DFT results

Task: estimate the r2SCAN+rVV10 result for LaOF(001) on a rock-salt NbN(100) substrate (remark: this method missed its lab check).
Answer: out-of-plane static dielectric constant of the film 10.7

Q: What does r2SCAN+rVV10 give for CePo2 in P4/nmm (remark: One compound that might be among its lowest competing phases, Ce10Po19 (structure by analogy, space group P4_2/n, with 58 atoms in its primitive cell), went uncalculated, so the energy above the hull may be too low; One structure of this formula that might lie lower, CePo2 (structure by analogy, space group P4bm, with 24 atoms in its primitive cell), went uncalculated, so the energy above the hull may be too low)?
A: The E above hull is 0.0 meV per atom.